First-principles data

formula	space group	system	method	remark	result	measured
Ba4RhAsBrCl	P2/m	-	PBEsol	-	lowest zone-center optical phonon frequency (negative if imaginary) 34.75 cm⁻¹	-
wolframite indium orthotantalate	-	+6.75% shear deformation between [100] and [010]	r2SCAN	-	lowest zone-center optical phonon frequency (negative if imaginary) 105.1 cm⁻¹; relative permittivity εr (electronic contribution, averaged over directions) 4.467; orientationally averaged refractive index in the long-wavelength limit 2.114	-
TeAsBr	P6_3mc	-	rVV10	-	lowest zone-center optical phonon frequency (negative if imaginary) 25.30 cm⁻¹	-
PdSiTe	F-43m	-	PBEsol	-	lowest zone-center optical phonon frequency (negative if imaginary) 139.4 cm⁻¹; electron-phonon coupling parameter 0.249; conduction-electron mean free path at 300 K 9.990 nm	-
magnesium carbodiimide (MgCN2)	R-3m	-	PBEsol	-	lowest zone-center optical phonon frequency (negative if imaginary) 255.1 cm⁻¹; relative permittivity εr (electronic contribution, averaged over directions) 3.420; orientationally averaged refractive index in the long-wavelength limit 1.849; refractive index difference ne − no 0.553	-
WPt2Ni	I4/mmm	in the WRu2Ni lattice	PET-OMat-S (machine-learned potential)	-	lowest zone-center optical phonon frequency (negative if imaginary) 130.2 cm⁻¹	-
Rh2CuTi3	Cmmm	-	r2SCAN	-	lowest zone-center optical phonon frequency (negative if imaginary) -73.80 cm⁻¹	-
CaRh2TlSi	I4mm	at a pressure of 5 GPa	HSE06	-	lowest zone-center optical phonon frequency (negative if imaginary) 111.1 cm⁻¹	-
Zr8In	I4/mmm	in the Ti8In lattice	r2SCAN	-	lowest zone-center optical phonon frequency (negative if imaginary) 84.54 cm⁻¹	-
4H-zinc(II) sulfide	P6_3mc	-	r2SCAN	-	lowest zone-center optical phonon frequency (negative if imaginary) 57.07 cm⁻¹; relative permittivity εr (electronic contribution, averaged over directions) 5.410; orientationally averaged refractive index in the long-wavelength limit 2.326; refractive index difference ne − no 0.012	ZnS (cubic, F-43m): electronic permittivity 5.13; ZnS (phase not stated): refractive index 2.4 (Ag-activated); ZnS (wurtzite, P63mc): size of the birefringence 0.02
CsSnH	Ama2	-	PBEsol	-	lowest zone-center optical phonon frequency (negative if imaginary) 39.75 cm⁻¹	-
δ-WN	P-6m2	-	PBEsol	-	lowest zone-center optical phonon frequency (negative if imaginary) 479.0 cm⁻¹	-
ZnVPO6	Cm	-	MACE-MPA-0 (machine-learned potential)	-	lowest zone-center optical phonon frequency (negative if imaginary) -275.6 cm⁻¹	-
BaCu2O2	I4_1/amd	+3% shear deformation between [100] and [001]	rigid-ion Morse (force field)	-	lowest zone-center optical phonon frequency (negative if imaginary) -39.43 cm⁻¹	-
gallium orthovanadate (GaVO4)	I-4	-	PET-OMAD-S (machine-learned potential)	-	lowest zone-center optical phonon frequency (negative if imaginary) 80.13 cm⁻¹	-
Sr2Rh2Pt	Immm	-	PET-OMat-S (machine-learned potential)	-	lowest zone-center optical phonon frequency (negative if imaginary) 79.17 cm⁻¹	-
Hf3Pt2SSe9	P3m1	-1% [1-100] uniaxial strain	r2SCAN+rVV10	-	lowest zone-center optical phonon frequency (negative if imaginary) 12.46 cm⁻¹	-
Pt2SiGe3	P3m1	in the Sn2SiGe3 lattice	PBEsol	doubtful: a control may not isolate what it is meant to, or may not be quite as described	lowest zone-center optical phonon frequency (negative if imaginary) 18.15 cm⁻¹	-
La6MnZnN2	I4/mmm	under biaxial strain of +2.4% in the (110) plane, other dimensions fixed	r2SCAN	doubtful	lowest zone-center optical phonon frequency (negative if imaginary) -140.5 cm⁻¹	-
KAsS2	P-3m1	-	HSE06	-	lowest zone-center optical phonon frequency (negative if imaginary) -105.5 cm⁻¹	-
PbGe3Si	Imm2	+1.5% [010] uniaxial strain	r2SCAN	-	lowest zone-center optical phonon frequency (negative if imaginary) 33.64 cm⁻¹	-
CdHfN2	I41/amd	-	WC	-	lowest zone-center optical phonon frequency (negative if imaginary) -52.71 cm⁻¹	-
CdCl2-type nickel(IV) oxide	-	-	optPBE-vdW	-	lowest zone-center optical phonon frequency (negative if imaginary) 475.7 cm⁻¹	-
Sc2Zr2CoNiZn2	I4mm	at a pressure of 4 GPa	PET-OMat-S (machine-learned potential)	-	lowest zone-center optical phonon frequency (negative if imaginary) 87.37 cm⁻¹	-